According to r²SCAN with HSE06 band edges, a F antisite on the S site in CaCuSF [P4/nmm, no. 129] (under the most favorable growth conditions for the defect) (remark: further charges may be stable) has a defect formation energy at the valence band maximum (q = +1) of 1.25 eV, a defect formation energy at the valence band maximum (q = 0) of 2.68 eV and a defect formation energy at the valence band maximum (q = -1) of 3.95 eV.

At the r²SCAN+rVV10 with HSE06 band edges level, Se-site F in Hg$_3$Se$_2$Cl$_2$ [I2$_1$3, no. 199] (under the most favorable growth conditions for the defect) shows a defect formation energy at the valence band maximum (q = +1) of -0.78 eV and a defect formation energy at the valence band maximum (q = -1) of 3.23 eV.

At the r²SCAN with HSE06 band edges level, O-site Cl in kotoite-type magnesium orthoborate (Wyckoff site 8h, x = 0.2, y = 0.7, z = 0.36, growth conditions giving the lowest defect formation energy) shows a defect formation energy at the valence band maximum (q = +1) of -1.16 eV, a defect formation energy at the valence band maximum (q = 0) of 4.18 eV and a defect formation energy at the valence band maximum (q = -1) of 8.97 eV.

According to r²SCAN with HSE06 band edges, O-site Cl in tritin tetroxide (Sn$_3$O$_4$) [P4$_2$/mbc, no. 135] (at (0.33, 0.83, 0.25), Wyckoff 8g, synthesis conditions most conducive to this defect) (remark: further charges may be stable) has a defect formation energy at the valence band maximum (q = +1) of 0.24 eV, a defect formation energy at the valence band maximum (q = 0) of 2.19 eV and a defect formation energy at the valence band maximum (q = -1) of 3.73 eV.

According to r²SCAN with HSE06 band edges, a missing Al atom in chalcopyrite GaAlP$_2$ (under the most favorable growth conditions for the defect) (remark: further charges may be stable) has a defect formation energy at the valence band maximum (q = +3) of 1.21 eV, a defect formation energy at the valence band maximum (q = +2) of 1.91 eV, a defect formation energy at the valence band maximum (q = +1) of 2.48 eV, a defect formation energy at the valence band maximum (q = 0) of 3.84 eV, a defect formation energy at the valence band maximum (q = -1) of 4.70 eV and a defect formation energy at the valence band maximum (q = -2) of 5.88 eV.

According to r²SCAN+rVV10 with HSE06 band edges, V on Mo's site in 2H-MoS2 [P63/mmc] (in the growth that favours it most) has a defect formation energy at the valence band maximum (q = 0) of 0.39 eV and a defect formation energy at the valence band maximum (q = -1) of 0.48 eV.

At the r²SCAN with HSE06 band edges level, a missing S atom in CaSc$_2$S$_4$ [Pnma, no. 62] (4c site (0.47, 0.25, 0.28), most favorable growth conditions for this defect) (remark: further charges may be stable) shows a defect formation energy at the valence band maximum (q = +2) of -1.64 eV and a defect formation energy at the valence band maximum (q = +1) of 0.53 eV.

At the r²SCAN+rVV10 with HSE06 band edges level, Sn-site Al in Zn$_2$SnSe$_4$ [I$\bar{4}$, no. 82] (under the most favorable growth conditions for the defect) (remark: further charges may be stable) shows a defect formation energy at the valence band maximum (q = 0) of 0.80 eV and a defect formation energy at the valence band maximum (q = -1) of 1.12 eV.

According to r²SCAN+rVV10 with HSE06 band edges, the F_{Se} defect in Cu2HgSnTe2Se2 [C2, #5] (growth conditions most conducive to defect formation) has a defect formation energy at the valence band maximum (q = +1) of 1.23 eV and a defect formation energy at the valence band maximum (q = -1) of 1.56 eV.

According to r²SCAN+rVV10 with HSE06 band edges, a missing Sb atom in RbSbS$_2$ [P$\bar{1}$, no. 2] (2i site at (0.31, 0.42, 0.85), under the growth conditions most favorable for the defect) (remark: further charges may be stable) has a defect formation energy at the valence band maximum (q = +3) of -0.25 eV, a defect formation energy at the valence band maximum (q = +1) of -0.02 eV, a defect formation energy at the valence band maximum (q = -1) of 2.25 eV and a defect formation energy at the valence band maximum (q = -3) of 5.56 eV.

According to r²SCAN with HSE06 band edges, O on Cl's site in Tm4O4(BO3)Cl [P21/c] (in the growth that favours it most) has a defect formation energy at the valence band maximum (q = +2) of -0.21 eV, a defect formation energy at the valence band maximum (q = +1) of 0.30 eV, a defect formation energy at the valence band maximum (q = 0) of 2.05 eV and a defect formation energy at the valence band maximum (q = -1) of 3.81 eV.

According to r²SCAN with HSE06 band edges, Sb on Sm's site in Sr2SmSbO6 [P21/c] (in the growth that favours it most) (remark: further charges may be stable) has a defect formation energy at the valence band maximum (q = +2) of -4.86 eV, a defect formation energy at the valence band maximum (q = +1) of -1.60 eV and a defect formation energy at the valence band maximum (q = 0) of 1.11 eV.

At the r²SCAN with HSE06 band edges level, Mg-site Al in barium magnesium tantalate (Ba$_3$MgTa$_2$O$_9$) [P$\bar{3}$m1, no. 164] (under the most favorable growth conditions for the defect) (remark: further charges may be stable) shows a defect formation energy at the valence band maximum (q = +1) of -3.91 eV.

According to r²SCAN+rVV10 with HSE06 band edges, N-site P in zinc azide (Zn(N$_3$)$_2$) [P2$_1$/c, no. 14] (Wyckoff 4e, x = 0.41, y = 0.57, z = 0.82, equilibrated with the competing phases the compound would decompose into) has a defect formation energy at the valence band maximum (q = +1) of 2.52 eV, a defect formation energy at the valence band maximum (q = 0) of 3.86 eV, a defect formation energy at the valence band maximum (q = -1) of 6.54 eV and a defect formation energy at the valence band maximum (q = -2) of 10.20 eV.

According to r²SCAN with HSE06 band edges, S-site N in Y$_4$Si$_2$O$_7$S$_3$ [I4$_1$/amd, no. 141] (16f position, fractional coordinates 0.35, 0, 0, synthesis conditions most favouring the defect) has a defect formation energy at the valence band maximum (q = 0) of 3.85 eV and a defect formation energy at the valence band maximum (q = -1) of 4.68 eV.

At the r²SCAN with HSE06 band edges level, a Tb interstitial in terbium phosphate (TbPO$_4$) [I4$_1$/amd, no. 141] (under the most favorable growth conditions for the defect) shows a defect formation energy at the valence band maximum (q = +3) of -5.45 eV, a defect formation energy at the valence band maximum (q = +2) of -1.28 eV, a defect formation energy at the valence band maximum (q = +1) of 2.54 eV, a defect formation energy at the valence band maximum (q = 0) of 7.85 eV, a defect formation energy at the valence band maximum (q = -1) of 13.13 eV and a defect formation energy at the valence band maximum (q = -2) of 20.14 eV.

According to r²SCAN+rVV10 with HSE06 band edges, Sn on Sb's site in YSbSe3 [P21/m] (in the growth that favours it most) has a defect formation energy at the valence band maximum (q = +1) of 0.32 eV, a defect formation energy at the valence band maximum (q = 0) of 0.44 eV and a defect formation energy at the valence band maximum (q = -1) of 0.76 eV.

According to r²SCAN+rVV10 with HSE06 band edges, S-site F in CsKZrS$_3$ [C2/c, no. 15] (Wyckoff position 4e (0, 0.79, 0.25), at the chemical potential limit most favorable to the defect) (remark: further charges may be stable) has a defect formation energy at the valence band maximum (q = +1) of -1.78 eV and a defect formation energy at the valence band maximum (q = 0) of 0.41 eV.

According to r²SCAN with HSE06 band edges, Cd-site Li in Cd$_2$SnGeP$_4$ [I$\bar{4}$, no. 82] (2c site (0, 0.5, 0.25), most favorable growth conditions for this defect) has a defect formation energy at the valence band maximum (q = 0) of 1.10 eV and a defect formation energy at the valence band maximum (q = -1) of 1.13 eV.

According to r²SCAN with HSE06 band edges, a vacancy on the Fe sublattice in filled skutterudite CeFe4P12 (growth conditions most conducive to defect formation) has a defect formation energy at the valence band maximum (q = +2) of 2.03 eV.

At the r²SCAN with HSE06 band edges level, a Ge antisite on the Be site in Ag$_2$BeGeSe$_4$ [I$\bar{4}$, no. 82] (under the most favorable growth conditions for the defect) (remark: further charges may be stable) shows a defect formation energy at the valence band maximum (q = +2) of -0.64 eV, a defect formation energy at the valence band maximum (q = +1) of 0.22 eV and a defect formation energy at the valence band maximum (q = 0) of 0.86 eV.

At the r²SCAN with HSE06 band edges level, C on O's site in NdB3O6 [C2/c] (site 8f at 0.1 0.31 0.99, in the growth that favours it most) (remark: further charges may be stable) shows a defect formation energy at the valence band maximum (q = -2) of 11.46 eV.

At the r²SCAN+rVV10 with HSE06 band edges level, an In interstitial in BiIn$_3$S$_4$ [Cc, no. 9] (under the most favorable growth conditions for the defect) shows a defect formation energy at the valence band maximum (q = +1) of -0.12 eV and a defect formation energy at the valence band maximum (q = 0) of 1.07 eV.

At the r²SCAN+rVV10 with HSE06 band edges level, Se-site S in AgAuTeSe$_3$ [P2$_1$/m, no. 11] (Wyckoff position 2e (0.4, 0.25, 0.35), at the chemical potential limit most favorable to the defect) shows a defect formation energy at the valence band maximum (q = 0) of 0.14 eV.

According to r²SCAN with HSE06 band edges, Sb-site As in half-Heusler yttrium platinum antimonide (under the most favorable growth conditions for the defect) has a defect formation energy at the valence band maximum (q = 0) of 0.40 eV.

According to r²SCAN with HSE06 band edges, a P antisite on the B site in wurtzite boron phosphide (under the most favorable growth conditions for the defect) has a defect formation energy at the valence band maximum (q = +2) of 1.15 eV, a defect formation energy at the valence band maximum (q = +1) of 1.96 eV, a defect formation energy at the valence band maximum (q = 0) of 3.37 eV and a defect formation energy at the valence band maximum (q = -1) of 5.59 eV.

According to r²SCAN+rVV10 with HSE06 band edges, C on As's site in K3Ag3As2 [R-3m] (in the growth that favours it most) has a defect formation energy at the valence band maximum (q = +2) of 4.24 eV, a defect formation energy at the valence band maximum (q = +1) of 3.71 eV, a defect formation energy at the valence band maximum (q = 0) of 4.01 eV and a defect formation energy at the valence band maximum (q = -1) of 5.06 eV.

According to r²SCAN with HSE06 band edges, Cl-site S in antiperovskite Na$_3$OCl (under the most favorable growth conditions for the defect) (remark: further charges may be stable) has a defect formation energy at the valence band maximum (q = 0) of 0.98 eV and a defect formation energy at the valence band maximum (q = -1) of 2.33 eV.

According to r²SCAN with HSE06 band edges, a missing O atom in lanthanum zirconate (La$_2$Zr$_2$O$_7$) [Fd$\bar{3}$m, no. 227] (48f position, fractional coordinates 0.42, 0.12, 0.12, synthesis conditions most favouring the defect) (remark: further charges may be stable) has a defect formation energy at the valence band maximum (q = +2) of -7.23 eV, a defect formation energy at the valence band maximum (q = +1) of -3.54 eV, a defect formation energy at the valence band maximum (q = 0) of 0.74 eV and a defect formation energy at the valence band maximum (q = -1) of 5.27 eV.

At the r²SCAN with HSE06 band edges level, H at an interstitial site in Ag$_2$Ga$_2$Se$_3$S [C2, no. 5] (under the most favorable growth conditions for the defect) shows a defect formation energy at the valence band maximum (q = +1) of 0.53 eV and a defect formation energy at the valence band maximum (q = -1) of 3.34 eV.

At the r²SCAN with HSE06 band edges level, Ca-site Er in triclinic CaSi$_2$O$_5$ (2i site at (0.32, 0.96, 0.32), under the growth conditions most favorable for the defect) shows a defect formation energy at the valence band maximum (q = +1) of -3.76 eV, a defect formation energy at the valence band maximum (q = -1) of 8.65 eV, a defect formation energy at the valence band maximum (q = -2) of 15.30 eV and a defect formation energy at the valence band maximum (q = -3) of 22.04 eV.

At the r²SCAN with HSE06 band edges level, K vacancy in KNbS2 [P63/mmc] (in the growth that favours it most) (remark: Its formation energy is below zero at every Fermi level, so either the crystal takes up this defect in bulk, or a competing phase that would limit it isn't listed) shows a defect formation energy at the valence band maximum (q = 0) of -0.40 eV and a defect formation energy at the valence band maximum (q = -1) of -0.34 eV.